{"compound": "ordered Rb₀.₅Li₁.₅S", "space_group": "C2/m", "method": "PET-MAD-S 1.6 (machine-learned potential)", "atomic volume [A^3/atom]": 20.8}
{"compound": "Cu₄Zn₄Ga", "space_group": "I4/mmm", "method": "r2SCAN", "G [GPa]": 44.3, "Young's modulus [GPa]": 119, "ν": 0.34, "D_calc [g/cm^3]": 8.43, "bulk modulus [GPa]": 126, "universal anisotropic index": 2.3}